| crystal | space group | theory | result |
|---|---|---|---|
| Cd2Hg3Te5 | R3m | Stillinger-Weber (force field) | volume of the conventional unit cell (hexagonal axes) 1014 Å³; number of formula units Z 3 |
| Ag3TaSe4 | P-43m | optB88-vdW | volume of the conventional unit cell (Z = 1) 238.2 Å³; volume per atom 29.77 Å³ |
| Ca5Ga4Pb | P4/mmm | PBEsol | volume of the conventional unit cell (Z = 1) 246.5 Å³; volume per atom 24.65 Å³ |
| chalcopyrite AgAlTe2 | - | r2SCAN | volume of the conventional unit cell (16 atoms) 491.4 Å³ |
| CaNb2Ir2 | I4/mmm | r2SCAN | volume of the conventional unit cell 206.0 Å³; number of atoms in the cell 10; volume per atom 20.60 Å³ |
| Heusler Ru2TaGa | - | PBEsol | volume of the conventional unit cell 229.9 Å³; number of atoms in the cell 16 |
| ZnGa2STe3 | P1 | MS-B86bl | volume of the conventional unit cell 202.4 Å³; number of formula units Z 1; volume per atom 28.91 Å³ |
| fcc Ar | Fm-3m | PET-OMat-S+D3(BJ) (machine-learned potential) | volume of the conventional unit cell 156.6 Å³; number of atoms in the cell 4 |
| FeCoTe2 | P-3m1 | HSE06 | volume of the conventional unit cell 70.27 Å³; number of formula units Z 1 |
| Ca2NbIr4Ge3 | P-4m2 | r2SCAN | volume of the conventional unit cell (10 atoms) 183.5 Å³ |
| CaAuCd | Pnma | r2SCAN | volume of the conventional unit cell (12 atoms) 282.2 Å³; volume per atom 23.52 Å³ |
| BaPbIn2Ge8N14 | P3 | r2SCAN | volume of the conventional unit cell (26 atoms) 335.1 Å³ |
| Ga4S3Te3 | Cm | r2SCAN+D3(BJ) | volume of the conventional unit cell 505.1 Å³; number of formula units Z 2 |
| Ni2Os(CN)6 | P-31m | PBEsol | volume of the conventional unit cell 187.5 Å³; number of formula units Z 1 |
| L11 NiCu | R-3m | LDA | volume of the conventional unit cell (hexagonal axes, 6 atoms) 61.98 Å³ |
| rock-salt NaBr | Fm-3m | PET-OMAD-S (machine-learned potential) | volume of the conventional unit cell 208.9 Å³; number of atoms in the cell 8; volume per atom 26.11 Å³ |